Simulation summary

Compound & Symmetry & System & Method & Remark & Result \\
\hline
MgTiSe$_3$ & R$\bar{3}$, #148 & - & DFT-PBE & - & min. optical phonon freq. at Γ (imag. as negative) 52.49 1/cm \\
fluorite-type nickel disilicide & - & - & GFN1-xTB (tight binding) & - & min. optical phonon freq. at Γ (imag. as negative) 175.6 1/cm \\
BaAuSF & P4/nmm, #129 & - & PET-OMAD-S (machine-learned potential) & - & V/N 20.1 Å^3/atom \\
Na$_2$MgNi$_6$O$_{14}$ & C2, #5 & - & r2SCAN+rVV10 & - & incompressibility 85 GPa \\
LiBeB$_2$C$_2$ & P6$_3$/mmc, #194 & - & DFT (r2SCAN) & - & formation energy from the elements -0.13 eV atom⁻¹ \\
ordered ZnS$_{0.8}$Te$_{0.2}$ & I$\bar{4}$m2, #119 & (100) surface plane, film thickness 3.9 Å & hybrid DFT (HSE06) & doubtful: the cells may differ in a second way, such as a distortion that only some of them made, so their differences needn't come from the stated change & surface electron affinity (EA) 2.72 eV \\
SrCd$_2$P$_2$ & P$\bar{3}$m1, #164 & - & DFT-PBEsol & - & min. optical phonon freq. at Γ (imag. as negative) 71.66 1/cm; directionally averaged lattice thermal conductivity κ$_L$ at 300 K 4.146 W/(m·K); phonon thermal conductivity perpendicular to the c-axis at 300 K 4.594 W/(m·K); lattice contribution to the c-axis thermal conductivity at 300 K 3.250 W/(m·K); directionally averaged lattice thermal conductivity at 300 K without isotope scattering 4.259 W/(m·K) \\
hexagonal diamond (carbon) & - & (10$\bar{1}$0) surface plane, 6.5-Å-thick slab passivated with hydrogen & PBE+D3(BJ) & - & valence band maximum below the vacuum level 3.23 eV \\